Computed values

Ca6TaO8 in I4/mmm / r2SCAN / lattice constant a 6.706 Å / lattice constant c 9.482 Å
MnPd5S in P4/mmm, substitutional Mg on the Mn site (Mg_Mn), site fraction 1/4 / r2SCAN / lattice constant a 3.937 Å / lattice constant c 6.862 Å / mean distance from the doped site to its 12 nearest neighbours 2.794 Å / change in volume per atom 0.096 %